Computed values

DFT-r2SCAN run on CoSn₃ (space group #142) finished: energy of the cheapest swap of two unlike atoms = 2.13 eV
DFT-r2SCAN run on Cs₂Cu₂P₆O₁₈·8H₂O (space group #2) finished: nearest neighbours (H–O) = 0.97 Å, nearest neighbours (P–O) = 1.48 Å, nearest neighbours (Cu–O) = 1.95 Å, nearest neighbours (Cs–O) = 3.07 Å
DFT-PBEsol run on Ge₄Se₃SnTe₂ (space group #107), (110)-plane biaxial strain: +2% (remark: doubtful: the gap is so narrow that the bands may be inverted) finished: hole mass (harmonic mean over directions) = 0.159 m_e
DFT-r2SCAN run on IrLu₃O₇ (space group #11) finished: calculated band gap = 0.53 eV